Computed values

Crystal & Symmetry & Functional & Result \\
\hline
Sb$_{3}$PoBr$_{7}$ & Cm, No. 8 & r2SCAN+rVV10 & formation enthalpy -0.55 eV per atom \\
RuNiBi$_{2}$O$_{8}$ & Cmmm, No. 65 & r2SCAN+U & E_above_hull 55 meV atom⁻¹; crystallographic density D$_{x}$ 8.01 g cm⁻³; ΔH$_{f}$ (incl. SOC) -1.025 eV per atom \\
ZnNi$_{8}$Ca$_{3}$ & R3m, No. 160 & r2SCAN + SOC & MAE per unit volume 0.13 MJ/m³; magnetic anisotropy energy (MAE) 0.017 meV per magnetic atom; spin-only magnetisation 0.13 T \\
SnCrAuTe$_{5}$ & Pm, No. 6 & r2SCAN+rVV10 & V/N 28.9 Å³ per atom \\